Computed values

Calculations on Hg4Cu3Au (P4/mmm) with SG4 yield a conventional cell volume (8 atoms) of 133.4 Å³. Calculations on Ta4Zn3 (P6/mmm) with DFT-r2SCAN yield a unit cell volume (7 atoms) of 111.3 Å³. Calculations on Zn4SSe2Te (P4/mmm) with BEEF-vdW yield a volume of the conventional unit cell of 165.7 Å³ and a number of formula units Z of 1. Calculations on Ti3Te (Pm-3m) with DFT-PBEsol yield a unit-cell volume (Z = 1) of 68.12 Å³. With DFT-PBEsol, we obtain for MgGeP2 (magnesium germanium phosphide) (Fdd2) a conventional cell volume of 701.1 Å³ and a number of formula units Z of 8. With DFT-PBEsol, we obtain for Ni2CoSi6 (P-3m1) a cell volume V of 114.5 Å³, a number of atoms in the cell of 9 and a volume per atom of 12.72 Å³. With PBEsol+D3(BJ), we obtain for Al2PAs (P3m1) a cell volume V of 84.30 Å³ and a number of formula units Z of 1. With DFT-HSE06, we obtain for AlWNbTi (I4/mmm) a unit cell volume of 262.2 Å³ and a number of atoms in the cell of 16.